Simulation summary

Q: What does r²SCAN give for MnFe3Co3 (space group R3m, No. 160) (remark: doubtful)?
A: The cell volume V (hexagonal axes, Z = 3) is 248.1 Å³.

Task: estimate the HSE06+D3(BJ) result for C18H12N2S2 (space group P-1).
Answer: unit cell volume (Z = 1) 355.3 Å³

Task: estimate the r2SCAN+rVV10 result for Zr3VS8 (space group R-3m, No. 166).
Answer: unit-cell volume (hexagonal axes, Z = 3) 799.5 Å³

Task: estimate the r²SCAN result for Hf2Nb2Rh (space group I4/mmm).
Answer: unit cell volume 182.3 Å³ and number of formula units Z 2

Q: What does GGA-PBEsol give for AuSbSe2 (space group P3m1, No. 156)?
A: The volume of the unit cell (Z = 1) is 113.9 Å³.

Task: estimate the r2SCAN+rVV10 result for PtSiS3 (space group C2/m, No. 12).
Answer: volume of the unit cell (Z = 4) 417.6 Å³ and volume per atom 20.88 Å³

Task: estimate the GGA-PBEsol result for YZrRu2 (space group P4/mmm, No. 123).
Answer: conventional cell volume 71.56 Å³ and number of formula units Z 1

Task: estimate the r²SCAN result for Y2ZrO3 (space group P-3m1, No. 164).
Answer: unit cell volume (Z = 1) 79.01 Å³